DFT results

zircon-type HfSiO₄, H-N pair (Hᵢ–N_O) by HSE06 → binding energy E_b (Fermi level in the middle of the gap, isolated defects minus complex) 2.10 eV, binding energy E_b (neutral pair from neutral constituents, isolated defects minus complex) 5.60 eV
C₆H₁₅N₃O₇ (P2₁), at a pressure of 2 GPa by HISS → theoretical direct band gap 6.245 eV
TaHfNbC₃ (Imm2) by GGA-PBEsol → bulk resistivity at room temperature 17.6 μΩ-cm
Mg2TiO2(BO3) (Pbam) by HSE06 → largest absolute integrated magnetization in any Ti atomic sphere 0.69 Bohr magnetons
KGdCO₃F₂ (Fddd) by r²SCAN → total magnetic moment per atom 0.88 μB per atom
AuCoSe₂ (R-3m), hole carriers by HSE06 + SOC → 900 K Seebeck coefficient when doped to 1e+18 carriers per cubic centimeter -64 μV K⁻¹, 900 K Seebeck coefficient when doped to 1e+19 carriers per cubic centimeter 66 μV K⁻¹, 900 K Seebeck coefficient when doped to 1e+20 carriers per cubic centimeter 155 μV K⁻¹
Zr2N2Te (P63/mmc), (0001) surface by r²SCAN → work function φ 5.20 eV
SnCo₃La₃ (P6₃/m) by r²SCAN → total magnetic moment per atom 0.00 μB per atom
AlGeSe (R-3m), n-type conduction by HSE06 + SOC → (S²σ/τ)_max at T = 300 K 15 ×10¹⁰ W/(m K² s), (S²σ/τ)_max at T = 600 K 40 ×10¹⁰ W/(m K² s), (S²σ/τ)_max at T = 900 K 73 ×10¹⁰ W/(m K² s)
Ca3Pt2Si4 (C2/m) by r²SCAN → closest Pt–Si contact distance 2.37 Å, closest Ca–Si contact distance 3.07 Å
Ti₈Pb₈O₂₃ (Pm) by r2SCAN+U → oxygen 2p occupation number per atom 4.9, barycentre of the filled part of the O 2p band referenced to the valence band edge E_v -5.02 eV
Ca₅Si₄ (C2/m) by r²SCAN → Ca 3d PDOS at E_F (states/eV/Ca atom) 0.36, Si 3p PDOS at E_F (states/eV/Si atom) 0.17
Zr3RhGa5 (P31m) by r2SCAN+rVV10 → density of states within about 0.4 eV of the Fermi energy 0.380 states/eV per atom
Sc6Cu2ZnAg3 (I4mm) by r²SCAN → density of states within about 0.4 eV of the Fermi energy 0.787 states/eV per atom, Hill shear modulus 39.33 GPa, isotropic Young's modulus in the Voigt–Reuss–Hill (VRH) scheme 102.9 GPa, elastic constant C11 142.8 GPa, elastic constant C12 52.33 GPa, elastic constant C13 73.87 GPa
Hf2Zr (I4/mmm) by r²SCAN → optical dielectric constant (real part, 633 nm) -6.1, imaginary dielectric function ε_2(633 nm) 15
Mg₂H₂O₃ (P-3m1) by DD-r2SCANH → theoretical direct band gap 8.097 eV